MgMn<sub>4</sub>Se<sub>2</sub>Te<sub>3</sub> (No. 119), spins ferromagnetic by r²SCAN -> calculated VBM–CBM gap 0.85 eV